## triclinic C₁₂H₁₉NO₃ (P1, triclinic)
r2SCAN+rVV10 results
energy above hull (E_hull): 118 meV/atom
crystal binding energy relative to isolated atoms: 4.58 eV atom⁻¹
crystal density: 1.26 g cm⁻³

## YScO2 (R-3m), (10-14) surface
r2SCAN results
surface energy: 1.02 J/m^2

## orthorhombic MgZnTe₂ (Pmn2₁, orthorhombic), hole transport
r2SCAN + spin-orbit coupling results
peak τ-scaled power factor σS²/τ at 300 K: 6.7 ×10¹⁰ W/(m K² s)
peak τ-scaled power factor σS²/τ at 600 K: 19 ×10¹⁰ W/(m K² s)
peak τ-scaled power factor σS²/τ at 900 K: 32 ×10¹⁰ W/(m K² s)

## Ba2YNbO6 (I4/m)
r2SCAN results
Δa/a (%) per 1% ΔV/V: 0.36
percent change in lattice parameter c per 1% change in volume: 0.28

## orthorhombic Lu₃Ni₂Ge₃ (Cmcm, orthorhombic)
r2SCAN results
B_0: 112 GPa

## Sc3BC3 (Cmcm)
r2SCAN results
crystal density: 3.50 g cm⁻³
ΔE vs. competing phases: -5 meV/atom
crystal binding energy relative to isolated atoms: 6.55 eV atom⁻¹
electronic DOS g(E_F): 0.17 per eV per atom

## tetragonal RhAu (I4₁/amd, tetragonal)
HSE06 results
lowest Γ-point phonon frequency excluding acoustic modes (imaginary reported as negative): 123.0 1/cm

## tetragonal TaCoAu (I4mm, tetragonal)
r2SCAN results
CIE L*: 79
CIE 1976 a* coordinate: 0.00
CIELAB b*: -1
CIELAB chroma: 1

## face-centered cubic Rn
LDA results
calculated minimum vertical band gap: 4.677 eV

## orthorhombic Mg₂CdSe₂Te (Cmc2₁, orthorhombic)
LDA results
calculated E_gap: 1.61 eV

## W(110) (Im3̄m) with a Pd₇Se₄(110) (P2₁2₁2) overlayer
r2SCAN+rVV10 results
work of separation: 3.74 J/m^2
shortest interatomic distance across the interface: 2.51 Å
contact potential across the interface: 0.232 eV

## tetragonal ZrAl₂Si (I4/mmm, tetragonal)
r2SCAN results
B_0: 118 GPa

## hexagonal Sc₃Rh₂PtGa₃ (P6̄2m, hexagonal)
r2SCAN results
E_form: -0.97 eV atom⁻¹

## orthorhombic strontium orthogermanate (Fddd, orthorhombic), hole transport
HSE06 + spin-orbit coupling results
peak τ-scaled power factor σS²/τ at 300 K: 18 ×10¹⁰ W/(m K² s)
peak τ-scaled power factor σS²/τ at 600 K: 21 ×10¹⁰ W/(m K² s)
peak τ-scaled power factor σS²/τ at 900 K: 22 ×10¹⁰ W/(m K² s)

## NbRh2Fe (P4/mmm)
HSE06 results
remark: doubtful: it includes the strain energy of another functional's geometry
E_form: -0.47 eV atom⁻¹

## monoclinic Rb₂SrSnBr₆ (P2₁/c, monoclinic)
r2SCAN+rVV10 results
per-atom electron population of the occupied Rb(4p) states: 6.0
band center ε_4p − E_VBM of occupied Rb states: -9.90 eV
per-atom electron population of the occupied Sn(5s) states: 2.0
band center ε_5s − E_VBM of occupied Sn states: -4.69 eV
per-atom electron population of the occupied Sn(5p) states: 1.4
per-atom electron population of the occupied Br(4p) states: 5.6

## rhombohedral Li₄Pu₃SbS₈ (R3̄m, rhombohedral)
r2SCAN results
CBM effective mass: 7.90 mₑ

## rhombohedral PbBi₂HfO₆ (R3, rhombohedral)
r2SCAN results
crystal density: 9.533 g cm⁻³
average nearest-neighbor distance: 2.176 Å
cell parameter a: 6.032 Å
mean distance between the lead site and the 6 closest atoms: 2.542 Å

## Ba3Ti2MnO9 (P-3m1), neutral Ba vacancy (site 2 of 2), 30-atom cell
EV93 results
total spin moment m_s of the cell: 4.001 Bohr magnetons
largest atomic spin magnetic moment: 2.524 Bohr magnetons

## half-Heusler TaCoSn(311) surface, terminated by a half-occupied layer of Sn over Ta and, on the other side, terminated by a half-occupied layer of Sn over Co
r2SCAN results
surface energy γ̄ (mean of top and bottom surfaces): 2.65 J/m^2
average isotropic surface stress (positive = tensile): 1.6 N/m

## monoclinic K₂Pd₂US₄ (C2/m, monoclinic)
r2SCAN results
magnetization M: 0.00 μ_B/atom

## hexagonal LiBaSb (P6₃/mmc, hexagonal)
r2SCAN+rVV10 results
crystal density: 4.65 g cm⁻³
ΔE vs. competing phases: -70 meV/atom
crystal binding energy relative to isolated atoms: 3.35 eV atom⁻¹

## tetragonal Ga₄PAs₂Sb (P4̄m2, tetragonal)
TPSS results
volume: 24.0 Å3/atom

## InGaZnO4 (P2/m), Al on Zn's site next to a vacancy of In, an ordered alloy
HSE06 results
remark: Al_Zn–v_In(0) can rearrange into a lower defect; Al_Zn–v_In can rearrange into a lower defect; the host may rearrange around v_In(0)
pair binding energy (positive = bound) for neutral pair from neutral constituents: 1.72 eV

## tetragonal Rb₂LiIrCl₆ (I4/m, tetragonal)
r2SCAN results
remark: doubtful
harmonic mean of the directional hole effective masses: 2.139 mₑ
Hill shear modulus: 13.77 GPa
VRH Young's modulus: 35.46 GPa
C11: 48.40 GPa
C12: 14.04 GPa

## tetragonal Ni₂TeO₆ (P4₂/mnm, tetragonal)
r2SCAN+U results
electric field gradient V_zz at Ni: -2.24 ×10²¹ V/m²
EFG asymmetry parameter η at the Ni site: 0.21
magnitude of C_Q(Ni): 8.77 MHz
highest nuclear quadrupole resonance frequency of nickel: 4.42 MHz
electric field gradient V_zz at Te: -5.91 ×10²¹ V/m²
EFG asymmetry parameter η at the Te site: 0.43

## orthorhombic NbW₃S₈ (Pmm2, orthorhombic)
r2SCAN+rVV10 results
reflectivity at 450 nm: 40 %
reflectivity at 550 nm: 33 %
reflectivity at 633 nm: 32 %
reflectivity at 650 nm: 32 %

## I41/amd Sn(110) on P3121 Te(10-10)
r2SCAN+rVV10 results
shortest interatomic distance across the interface: 2.93 Å
interface dipole Δ: -0.0461 eV

## SrGa4S7 (Pmn21)
r2SCAN results
elastic stiffness constant C44: 14.1 GPa
elastic stiffness constant C55: 6.9 GPa
elastic stiffness constant C66: 7.9 GPa

## tetragonal FrZnF₄ (I4/mcm, tetragonal)
r2SCAN results
electron DOS effective mass: 11 mₑ
N_C (300 K): 9.1e+20 cm^-3
energy distance to the next-lowest conduction band with the same spin orientation: 0.00 eV
hole mass: 2.9 mₑ
valence-band density-of-states effective mass: 9.0 mₑ
N_v at 300 K: 6.8e+20 cm^-3

## Pb2AuI7 (P-1)
RS-DDH results
calculated E_gap: 1.67 eV

## tetragonal PdIn₂Br₄Cl₂ (I4/mmm, tetragonal)
r2SCAN-L results
E_form: -0.72 eV atom⁻¹